First-principles data

Calculations on MgNiB in Pnma with DFT-r2SCAN yield a volume of 11 Å³/atom.
With DFT-r2SCAN, we obtain for K$_2$Mg$_2$BiSb$_2$ in P4/nmm a net moment of 0.0 μB/atom.